Cu₂Ho₂O₅ (Pna2₁, orthorhombic) by r2SCAN → conduction-band effective mass 9.60 m_e
KGdMgSe3 (Cmcm) by r2SCAN+rVV10 → conduction-band effective mass 17.00 m_e
C14H19ClO (P21/m) by r2SCAN+rVV10 → conduction-band effective mass 4.70 m_e
La2N2Te (C2/c) by r2SCAN → conduction-band effective mass 0.50 m_e
C₁₈H₁₅N₅O (P1̄, triclinic) by r2SCAN+rVV10 → conduction-band effective mass 8.10 m_e
PbNb2O6 (C2/m) by HSEsol → conduction-band effective mass 0.91 m_e
ZrSnO₃ (R3̄, rhombohedral), nanosheet, 1-layer by r2SCAN (remark: doubtful) → conduction-band effective mass 1.60 m_e
Zn₆S₂Te₃Se (P1, triclinic), under 1 GPa pressure by BEEF-vdW → conduction-band effective mass 0.12 m_e
NaFeAlH6 (P312), +0.75% biaxial strain in the (0001) plane by GLLB-SC → conduction-band effective mass 1.18 m_e
Ga₃Ca₃Si₂SbO₁₄ (P321, trigonal), +3% biaxial strain parallel to (0001) by PBEsol → conduction-band effective mass 0.43 m_e
K₂PF₅ (I4mm, tetragonal) by mBEEF → conduction-band effective mass 1.04 m_e
Cr₂ZnO₆ (C2/m, monoclinic) by r2SCAN+U → conduction-band effective mass 7.00 m_e
NbTlOBr₄ (C2, monoclinic), nanosheet, 1-layer by HSEsol → conduction-band effective mass 0.57 m_e
NpTl₄Te₄ (C2/m, monoclinic) by r2SCAN+rVV10 → conduction-band effective mass 4.10 m_e
C₁₄H₁₂ClNO (Pc, monoclinic) by r2SCAN+rVV10 → conduction-band effective mass 9.80 m_e
BiOsNb (F4̄3m, cubic) by HSE06 → conduction-band effective mass 0.33 m_e
C₄H₁₄Br₄N₂Pb (P1̄, triclinic) by r2SCAN+rVV10 → conduction-band effective mass 0.51 m_e
C₁₈H₁₄O₄S₃ (P2₁, monoclinic) by r2SCAN+rVV10 → conduction-band effective mass 13.00 m_e
colemanite (CaB₃O₄(OH)₃·H₂O) by r2SCAN → conduction-band effective mass 0.57 m_e
Be₂MgN₂ (P3̄m1, trigonal) by r2SCAN → conduction-band effective mass 0.61 m_e
C₁₀H₁₀N₄O₃ (C2, monoclinic) by r2SCAN+rVV10 → conduction-band effective mass 9.20 m_e
C₃H₁₀NO₅P (P2₁/c, monoclinic) by r2SCAN+rVV10 → conduction-band effective mass 5.10 m_e
ordered KBa₀.₅Ca₀.₅Sb (Pmc2₁, orthorhombic) by r2SCAN+rVV10 → conduction-band effective mass 0.39 m_e
AgErS₂ (I4₁md, tetragonal) by r2SCAN → conduction-band effective mass 0.29 m_e